Simulation summary

Within Tersoff (force field), ordered Si0.5Ge0.5 in No. 51 is found to have a volume of the conventional unit cell of 85.10 Å³ and a number of atoms in the cell of 4. La2Rh4FeSb3 in No. 115 was studied in PBEsol, where its unit cell volume (Z = 1) equals 201.7 Å³. Within GAM, Ba4SiGeTe8 in No. 6 is found to have a cell volume V (14 atoms) of 580.7 Å³. Within PBEsol, V3BO in No. 63 is found to have a unit cell volume (Z = 4) of 194.4 Å³. Na5LiO3 in No. 12 was studied in PBE, where its unit cell volume (Z = 4) equals 494.3 Å³ and its volume per atom equals 13.73 Å³. CoPS in Pca21 was studied in r2SCAN, where its volume of the conventional unit cell equals 157.8 Å³ and its number of formula units Z equals 4. CoPt8 in No. 139 was studied in MEAM (force field), where its volume of the conventional unit cell (Z = 2) equals 265.2 Å³. Within rev-vdW-DF2, TiSn2Pt2Se10 in No. 12 is found to have a conventional cell volume of 704.9 Å³, a number of formula units Z of 2 and a volume per atom of 23.50 Å³. TiCd in P4/nmm was studied in r2SCAN, where its unit-cell volume (4 atoms) equals 75.24 Å³. Within r2SCAN, L12 NbRh3 is found to have a unit cell volume of 57.88 Å³ and a number of formula units Z of 1. Within r2SCAN, InGa7 in I4/mmm is found to have a cell volume V of 304.8 Å³ and a number of atoms in the cell of 16. Within PBEsol, Ta2NbIrNi2 in No. 107 is found to have a volume of the conventional unit cell (Z = 4) of 347.8 Å³.